Compound & Space group & Method & Remark & Result \\
\hline
K$_{2}$Th$_{2}$O$_{5}$ & Pnna & DFT (r2SCAN) & - & unit cell volume 709.9 Å³; number of atoms in the cell 36 \\
RuCo$_{2}$Al & Fm$\bar{3}$m & DFT (PBEsol) & - & cell volume V (Z = 4) 192.5 Å³ \\
MgZn$_{2}$O$_{3}$ & Cm & vdW-DF-C09 & - & unit cell volume (Z = 4) 286.4 Å³; volume per atom 11.93 Å³ \\
KGdF$_{4}$ & Pnma & PBE+U & - & unit cell volume (Z = 4) 360.7 Å³; volume per atom 15.03 Å³ \\
Tl2ThTe3 & C2/m & DFT (r2SCAN) & - & volume of the unit cell 912.5 Å³; number of atoms in the cell 24 \\
MoAg & Cmmm & DFT (r2SCAN) & - & unit-cell volume 64.60 Å³; number of formula units Z 2 \\
C$_{19}$H$_{13}$N & C2/c & r2SCAN+rVV10 & - & unit-cell volume (Z = 4) 1206 Å³ \\
InGeBiS & P3m1 & PET-OMAD-S+D3(BJ) (machine-learned potential) & - & unit cell volume 107.3 Å³; number of atoms in the cell 4 \\
CoRuO$_{3}$ & C2/m & r2SCAN+U & - & conventional cell volume 232.4 Å³; number of formula units Z 4; volume per atom 11.62 Å³ \\
TiCrCo & Imma & DFT (r2SCAN) & - & volume of the conventional unit cell (Z = 4) 155.2 Å³ \\
Ag$_{2}$CdHfSe$_{2}$Te$_{2}$ & Fmm2 & DFT (PBEsol) & - & unit cell volume 943.1 Å³; number of atoms in the cell 32 \\
Sc$_{3}$Cu & Cmcm & PET-OMat-S (machine-learned potential) & - & cell volume (Z = 4) 338.4 Å³ \\
MnCoNi2 & Pmmm & MEAM (force field) & not the ground state & volume of the conventional unit cell (Z = 1) 45.27 Å³ \\
NiCoS$_{2}$ & P$\bar{4}$m2 & rev-vdW-DF2 & not the ground state; doubtful & volume of the conventional unit cell (Z = 1) 63.16 Å³ \\
LaCo4B & P6/mmm & DFT (r2SCAN) & - & unit cell volume (Z = 2) 154.9 Å³ \\
AlGa & R$\bar{3}$m & AM05 & - & conventional cell volume (hexagonal axes) 99.59 Å³; number of formula units Z 3 \\
orthorhombic germanium(II) sulfide & - & optB88-vdW & - & cell volume V (Z = 4) 179.0 Å³ \\
ZrAuAl & Amm2 & MACE-MPA-0 (machine-learned potential) & - & volume of the conventional unit cell (6 atoms) 111.9 Å³; volume per atom 18.65 Å³ \\
cubic CsPbF3 & Pm-3m & PBEsol+D3(BJ) & - & volume of the unit cell (5 atoms) 109.3 Å³ \\
murchisite (Cr$_{5}$S$_{6}$) & P$\bar{3}$1c & DFT (r2SCAN) & - & unit cell volume (Z = 2) 365.6 Å³; volume per atom 16.62 Å³ \\
potassium tetrafluoropalladate(II) & I4/mmm & DFT (PBE) & - & conventional cell volume (14 atoms) 252.4 Å³ \\
WPt$_{3}$ & P6$_{3}$/mmc & DFT (PBEsol) & - & volume of the conventional unit cell (Z = 2) 120.5 Å³ \\
HgSnS$_{3}$ & C222$_{1}$ & DFT (r2SCAN) & - & cell volume V (Z = 4) 546.2 Å³; volume per atom 27.31 Å³ \\
KPbF$_{3}$ & P2$_{1}$3 & DFT (r2SCAN) & - & unit cell volume 413.6 Å³; number of atoms in the cell 20 \\
Mn$_{2}$SnF$_{6}$ & P$\bar{3}$1m & r2SCAN+U & - & volume of the unit cell (Z = 1) 135.3 Å³; volume per atom 15.03 Å³ \\
Ca$_{2}$CdO$_{6}$W & P2$_{1}$/c, #14 & DFT (r2SCAN) & - & unit cell volume 252.8 Å³; number of atoms in the cell 20 \\
D019 Ti$_{3}$In & - & DFT (r2SCAN) & - & volume of the unit cell (8 atoms) 143.8 Å³; volume per atom 17.98 Å³ \\
Ga2S3 & C2 & r2SCAN+rVV10 & - & cell volume 432.2 Å³; number of atoms in the cell 20; volume per atom 21.61 Å³ \\
LaTi$_{2}$Rh$_{2}$ & I4/mmm & r2SCAN+D3(BJ)-ATM+SOC & - & conventional cell volume (Z = 2) 197.3 Å³; volume per atom 19.73 Å³ \\
ordered Cs$_{1.5}$K$_{0.5}$InCl$_{3}$ & C2/m & r2SCAN+rVV10 & - & unit cell volume 862.1 Å³; number of atoms in the cell 24 \\
AgAu$_{4}$Sn & P$\bar{6}$m2 & DFT (PBE) & - & cell volume 115.0 Å³; number of atoms in the cell 6 \\
Sr$_{2}$Pd$_{3}$CuBi$_{4}$ & P$\bar{4}$m2 & mBEEF & - & unit cell volume (10 atoms) 250.6 Å³ \\